When PtAt2Br2 in Cmmm is calculated with r²SCAN+rVV10, the electron effective mass is 0.30 m0.